DFT results

compound	space group	system	theory	result
orthorhombic ordered MgS₀.₂Se₀.₈	Immm	at 2 gigapascals	r2SCAN meta-GGA	lowest optical-branch frequency at the BZ center (negative for an imaginary mode) 101.3 cm^-1; orientation-averaged phonon thermal conductivity at room temperature 7.755 W/mK; orientation-averaged phonon thermal conductivity at room temperature for isotopically pure material 7.914 W/mK
triclinic Ra(OH)At·4H₂O	P-1	-	r2SCAN+rVV10	ΔEf -1.30 eV per atom
PdIrTe6	R-3	-	r2SCAN+rVV10	unscreened intraband plasma energy 3.77 eV; minimum Drude plasma frequency over polarization directions 3.25 eV; lowest plasmon excitation energy 17.93 eV; plasmonic quality factor −ε1/ε2 at 633 nm 0.29; αs (opaque sample) 36 %; fraction of daylight transmitted by a 10-nm-thick film 18 %
tetragonal HfZrMoRh	P4mm	at 6 gigapascals	HSE06 hybrid DFT	density of states within about 0.2 eV of the Fermi energy 0.604 states/eV per atom; average vF 4.334 10⁵ m/s
YMg3Sn6	P21/m	-	r2SCAN meta-GGA	average atomic basin volume of yttrium from Bader analysis 18.6 Å3; average atomic basin volume of magnesium from Bader analysis 8.0 Å3; average atomic basin volume of tin from Bader analysis 35.3 Å3
Ba3GdInS6	R-3c	(10-11) surface, ending in half a plane of In over S, from the bulk band edges	r2SCAN+rVV10	E_vac − E_CBM 3.00 eV
NbInS₂	-	film, in (11-20) orientation,, with a thickness of about 8 Å	vdW-DF3-opt1	density of states within about 0.2 eV of the Fermi energy 0.474 states/eV per atom
rhombohedral BeMoN₂	R3m	-	r2SCAN+rVV10	ΔEf -0.97 eV per atom